DFT results

| crystal | symmetry | theory | result |
|---|---|---|---|
| YFe₄Ge₂ | P4₂/mnm | DFT (r2SCAN) | one-dimensional r.m.s. amplitude of vibration of yttrium atoms at 0 K 0.038 Å; one-dimensional r.m.s. amplitude of vibration of iron atoms at 0 K 0.045 Å; one-dimensional r.m.s. amplitude of vibration of germanium atoms at 0 K 0.040 Å |
| Gd₃NbO₇ | Pnma | DFT (r2SCAN) | one-dimensional r.m.s. amplitude of vibration of gadolinium atoms at 0 K 0.032 Å; one-dimensional r.m.s. amplitude of vibration of niobium atoms at 0 K 0.032 Å; one-dimensional r.m.s. amplitude of vibration of oxygen atoms at 0 K 0.059 Å |